First-principles data

BaO3 (space group Aea2), at 300 K by r²SCAN -> phononic part of the thermal conductivity 2.0 W m⁻¹ K⁻¹, isotopically pure lattice thermal conductivity 2.0 W m⁻¹ K⁻¹, lattice thermal conductivity κ$_L$ for 100 nm grains 1.6 W m⁻¹ K⁻¹, thermal diffusivity of the lattice 1.0 mm²/s, heat capacity at constant volume (C$_v$) 2.00 MJ/(m³ K)
tetragonal KAgO (space group #139), N$_{O}$ center, at the chemical potential limit most favorable to the defect by r2SCAN with HSE06 band edges -> E$_{form}$ (E$_F$ at midgap) 3.40 eV
double perovskite Cs$_2$NaYCl$_6$, free carriers (electrons) by HSE06 with spin–orbit coupling -> Seebeck coefficient at 900 K and a carrier concentration of 1e+18 cm⁻³ -790 μV/K, Seebeck coefficient at 900 K and a carrier concentration of 1e+19 cm⁻³ -592 μV/K, Seebeck coefficient at 900 K and a carrier concentration of 1e+20 cm⁻³ -394 μV/K, Seebeck coefficient at 900 K and a carrier concentration of 1e+21 cm⁻³ -200 μV/K
hexagonal ScMnSi(11$\bar{2}$0) surface (space group #189), 2 Mn termination above 3 Si by r²SCAN -> E$_{vac}$ − E$_F$ 3.8 eV
hexagonal TiTa$_2$AlC$_2$(10$\bar{1}$0) surface (space group #194), 0.5 Al (out of TiAl) termination above Ta (out of TaC), C (out of TaC), TiAl$_{0.5}$ (out of TiAl) and TaC by r²SCAN -> half the trace of the surface stress tensor (tensile positive) 1.8 N/m
La2Pd2Cu (space group Cmmm) by SOGGA (remark: doubtful: it includes the strain energy of another functional's geometry) -> formation energy per atom -0.5 eV atom⁻¹
tetragonal Cs$_2$CuCl$_2$F$_4$ (space group #139) by r²SCAN -> principal EFG component V$_{zz}$ at the Cs site 5.03 ×10²¹ V/m², asymmetry parameter of the electric field gradient at Cs 0.00, Cs NQCC (absolute value) 0.417 MHz, highest NQR transition frequency for Cs 0.089 MHz, principal EFG component V$_{zz}$ at the Cu site 0.35 ×10²¹ V/m², asymmetry parameter of the electric field gradient at Cu 0.00
NaFe(SO4)F (space group C2/c) by r2SCAN+U (remark: has imaginary modes; without LO-TO splitting) -> ω$_{max}$(Γ) 1146 cm^-1
rhombohedral KNbTe$_2$ (space group #166) by r²SCAN -> ρ 5.22 g/cm^3, ΔE vs. competing phases 136 meV per atom, E$_{coh}$ 3.67 eV atom⁻¹, density of states at the Fermi level 0.38 per eV per atom
C2N2H5Cl (space group Cmc21), sheet, 1 layer by HSE06+D3 (remark: doubtful) -> valence band maximum below the vacuum level 8.3 eV
SrLa2ZnO5 (space group I4/mcm) by r²SCAN -> cell volume per atom 15 Å^3/atom
cinnabar-type HgSe (space group P3221) by r2SCAN and r2SCAN+rVV10 (remark: signs depend on the cell's orientation) -> Pockels coefficient r$_{11}$ 4.20 pm/V, Pockels coefficient r$_{41}$ -0.94 pm/V
Ag4Pb2Se3S3 (space group Cm), 2 + 2 superlattice by r²SCAN -> cell volume per atom 27 Å^3/atom
orthorhombic TbRuB$_2$ (space group #62) by r²SCAN -> C$_{44}$ 134 GPa, C$_{55}$ 118 GPa, C$_{66}$ 95.5 GPa
orthorhombic LaCeF$_6$ (space group #38) by r2SCAN+U -> E_above_hull 20 meV per atom, ρ 6.01 g/cm^3
hexagonal SrCaAs$_2$ (space group #187) by LDA -> Γ-point frequency of the computational cell's topmost phonon branch 232.7 cm^-1